First-principles data

| Compound | Space group | Method | Energy above hull [meV/atom] | Cohesive energy [eV/atom] | States at Fermi level [per eV per atom] | Unenhanced Sommerfeld coefficient [mJ/(mol K²)] | Density [g/cm³] | Formation energy with spin-orbit coupling [eV/atom] |
|---|---|---|---|---|---|---|---|---|
| Ti2AuB2 | Cmmm | r²SCAN | 66 | 5.83 | 0.34 | 4.05 | 8.88 | -0.811 |